Calculated properties

* orthorhombic Ag$_3$Cu$_2$Zr (Imm2): DFT (r2SCAN) mean atomic volume 16.2 Å³/atom
* orthorhombic AuK$_3$O$_2$ (Ibam): DFT (r2SCAN) conduction-band effective mass 1.08 m_0
* monoclinic Sc$_6$SbSe$_3$ (P2$_1$/m), 121Sb Mössbauer resonance: DFT (r2SCAN) isomer shift (IS) at the Sb site relative to InSb 1.83 mm/s, signed quadrupole coupling constant (QCC) of Sb 4.56 mm/s, electric field gradient V$_{zz}$ at Sb -10.4 ×10²¹ V/m², asymmetry parameter of the electric field gradient at Sb 0.27
* monoclinic C$_4$H$_{13}$Cl$_2$N$_5$O$_2$ (C2/c): DFT (r2SCAN) E$_g$ (r2SCAN, no SOC) 3.98 eV